Simulation summary

C2O6PuTl (C2/c, #15) / DFT (r2SCAN) / conduction-band effective mass along the [101] axis: 50 m0